| Compound | Symmetry | Functional | Result |
|---|---|---|---|
| Ca3Au2As | P-3m1, trigonal | r2SCAN meta-GGA | energy above the ground-state hull 68 meV per atom; cohesive energy of the solid 3.65 eV/atom; Fermi-level density of states 0.40 per eV per atom; bare Sommerfeld coefficient 5.64 mJ/(mol K²); mass density 6.90 g/cm^3; heat of formation with spin-orbit effects included -0.982 eV/atom |
| RhPdAuSn | F-43m | r2SCAN meta-GGA | energy above the ground-state hull 56 meV per atom; cohesive energy of the solid 4.35 eV/atom; Fermi-level density of states 0.55 per eV per atom; bare Sommerfeld coefficient 5.16 mJ/(mol K²); mass density 13.26 g/cm^3; heat of formation with spin-orbit effects included -0.291 eV/atom |
| La3FeGa5 | P-62m, hexagonal | r2SCAN meta-GGA | energy above the ground-state hull 183 meV per atom; cohesive energy of the solid 3.92 eV/atom; Fermi-level density of states 0.48 per eV per atom; bare Sommerfeld coefficient 10.26 mJ/(mol K²); mass density 6.73 g/cm^3 |
| MgTi4Ru5 | P4/mmm, tetragonal | r2SCAN meta-GGA | energy above the ground-state hull 12 meV per atom; cohesive energy of the solid 5.87 eV/atom; Fermi-level density of states 0.43 per eV per atom; bare Sommerfeld coefficient 10.1 mJ/(mol K²); mass density 8.23 g/cm^3 |
| TiMoGaC | P63mc | r2SCAN meta-GGA | energy above the ground-state hull 18 meV per atom; cohesive energy of the solid 5.76 eV/atom; Fermi-level density of states 0.41 per eV per atom; bare Sommerfeld coefficient 3.92 mJ/(mol K²); mass density 7.06 g/cm^3 |
| TaIrAl | I4mm, tetragonal | r2SCAN meta-GGA | energy above the ground-state hull 91 meV per atom; cohesive energy of the solid 6.91 eV/atom; Fermi-level density of states 0.56 per eV per atom; bare Sommerfeld coefficient 3.96 mJ/(mol K²); mass density 14.58 g/cm^3; heat of formation with spin-orbit effects included -0.676 eV/atom |
| Sr3Mg2Zn | P4/mmm, tetragonal | r2SCAN meta-GGA | energy above the ground-state hull 42 meV per atom; cohesive energy of the solid 1.79 eV/atom; Fermi-level density of states 0.79 per eV per atom; bare Sommerfeld coefficient 11.16 mJ/(mol K²); mass density 3.05 g/cm^3 |
| Co5IrPt6 | Immm, orthorhombic | r2SCAN meta-GGA | energy above the ground-state hull 30 meV per atom; cohesive energy of the solid 5.50 eV/atom; Fermi-level density of states 0.57 per eV per atom; bare Sommerfeld coefficient 16.1 mJ/(mol K²); mass density 16.75 g/cm^3; heat of formation with spin-orbit effects included -0.092 eV/atom |
| Sc12Co6Pt | Im-3, cubic | r2SCAN meta-GGA | energy above the ground-state hull 94 meV per atom; cohesive energy of the solid 4.59 eV/atom; Fermi-level density of states 0.80 per eV per atom; bare Sommerfeld coefficient 35.9 mJ/(mol K²); mass density 5.15 g/cm^3; heat of formation with spin-orbit effects included -0.258 eV/atom |
| TiTaCo2 | Fm-3m | r2SCAN meta-GGA | energy above the ground-state hull 19 meV per atom; cohesive energy of the solid 5.81 eV/atom; Fermi-level density of states 0.87 per eV per atom; bare Sommerfeld coefficient 8.20 mJ/(mol K²); mass density 10.36 g/cm^3; heat of formation with spin-orbit effects included -0.292 eV/atom |
| Ca3Zn3Ga8 | Immm, orthorhombic | r2SCAN meta-GGA | energy above the ground-state hull 46 meV per atom; cohesive energy of the solid 2.79 eV/atom; Fermi-level density of states 0.26 per eV per atom; bare Sommerfeld coefficient 8.7 mJ/(mol K²); mass density 5.52 g/cm^3 |
| CuMnIn4Se8 | R3m | r²SCAN+rVV10 | energy above the ground-state hull 20 meV per atom; cohesive energy of the solid 3.48 eV/atom; Fermi-level density of states 0.23 per eV per atom; bare Sommerfeld coefficient 7.7 mJ/(mol K²); mass density 5.89 g/cm^3 |